First-principles data

Crystal & Symmetry & Functional & Unit cell volume (68 atoms) [Å³] & Volume per atom [Å³] \\
\hline
Al2 Ba7 O19 Sc6 & P6$_{3}$/mmc, #194 & r2SCAN meta-GGA & 1028 & 15.12 \\